DFT results

L12 Al<sub>3</sub>Sc; DFT (PBEsol); B<sub>0</sub>: 92 GPa [expt.: bulk modulus = 99 GPa (L1_2, 298 K)]
ordered K<sub>0.5</sub>Na<sub>0.5</sub>AsTeO<sub>6</sub> in P312; r2SCAN+rVV10; B<sub>0</sub>: 75 GPa
CdPoO<sub>3</sub> in Pna2<sub>1</sub>; r2SCAN+rVV10; B<sub>0</sub>: 87 GPa
AlBaSi in P-6m2; r2SCAN meta-GGA; B<sub>0</sub>: 51 GPa
V<sub>3</sub>Ta in Fm-3m; DFT (PBEsol); B<sub>0</sub>: 197 GPa
HgRa<sub>2</sub>Ge in Fm-3m; r2SCAN+rVV10; B<sub>0</sub>: 30 GPa
cadmium thiogallate (Ga<sub>2</sub>CdS<sub>4</sub>), at 6 GPa; DFT (PBEsol); B<sub>0</sub>: 68 GPa
YNi4B4 in P42/n; r2SCAN meta-GGA; B<sub>0</sub>: 203 GPa